crystal & space group & method & real part ε$_1$ of the complex permittivity for 633 nm light & imaginary part of the relative permittivity at 633 nm \\
\hline
Sc$_4$Ag$_2$ZnGa & R$\bar{3}$m, No. 166 & DFT-r2SCAN & 1.7 & 13 \\